Simulation summary

| formula | symmetry | theory | ΔEf [eV atom⁻¹] |
|---|---|---|---|
| trigonal BaFeH₈Mg₂ | P-3m1 | r2SCAN | -0.44 |
| orthorhombic AcBPd₂ | Cmcm | r2SCAN | -0.48 |
| trigonal CuLi₂O₃ | P3₁12 | r2SCAN | -1.29 |
| half-Heusler LiSbZn | - | r2SCAN+rVV10 | -0.44 |